* rhombohedral In₃K₄O₈Ru in R3̄m, rhombohedral: r2SCAN E_hull 48 meV/atom, atomization energy per atom 4.13 eV/atom, density 5.38 g/cm3
* trigonal AlBiO₆Te in P312, trigonal: r2SCAN hydrostatic pressure coefficient of the energy gap 9.3 meV/GPa, computed band gap volume deformation potential -1.41 eV, computed direct-gap volume deformation potential a_V -1.18 eV, bulk modulus under hydrostatic loading 152 GPa
* BaAg3Sn in I4mm: r2SCAN Fermi-level density of states 0.36 per eV per atom
* C6H12S2 in P-1: HSE06+D3 (remark: doubtful) electron band mass 3.44 m₀
* trigonal As₂LaMgNi₂ in P3̄m1, trigonal: r2SCAN incompressibility 109 GPa
* orthorhombic CdHg₂Te₄Zn in Pmm2, orthorhombic: r2SCAN lowest optical phonon frequency at Γ (imaginary shown as negative) 22.66 cm^-1
* orthorhombic CuInSTe in I2₁2₁2₁, orthorhombic, gap: own, wavelength: 589, thickness: 500: r2SCAN with independent particles and r2SCANh's gap, at long wavelengths n(0) (IPA) 3.046, long-wavelength birefringence in the independent-particle approximation 0.088
* tetragonal Cu₂NbSi₄Ta in P4mm, tetragonal: r2SCAN volume per atom 13.9 Å3/atom
* monoclinic Ag₂GeIn₂Se₆ in Cc, monoclinic: MS2 ΔE_f -0.33 eV/atom
* InP, at 300 K: r2SCAN+rVV10 50% thermal conductivity accumulation frequency 49 cm^-1, 90% thermal conductivity accumulation frequency 87 cm^-1
* tetragonal LaMgZr₂ in P4mm, tetragonal: r2SCAN shortest Zr–Zr bond length 3.14 Å, shortest La–La bond length 3.26 Å, shortest Mg–Mg bond length 3.26 Å
* cubic Al₃Cr₂O₁₂Y₃ in Ia3̄d, cubic: r2SCAN+U F_vib(50 K) 78 meV/atom, F_vib(100 K) 77 meV/atom, F_vib(200 K) 71 meV/atom, F_vib(298 K) 59 meV/atom, F_vib(600 K) -12 meV/atom, F_vib(1000 K) -161 meV/atom